PBEsol run on AgIn₂Sr (P4/mmm) finished: unit-cell volume (Z = 1) = 98.51 Å³
PET-OMAD-S (machine-learned potential) run on Co₁₂NbTi₃ (Cmmm) finished: unit-cell volume = 354.8 Å³, number of formula units Z = 2
PET-OMAD-S (machine-learned potential) run on GaLiS₂ (I4̄2d) finished: unit-cell volume (16 atoms) = 314.9 Å³, volume per atom = 19.68 Å³
r2SCAN+rVV10 run on Sn3Se2Te (Cmc21) finished: unit-cell volume = 860.3 Å³, number of atoms in the cell = 24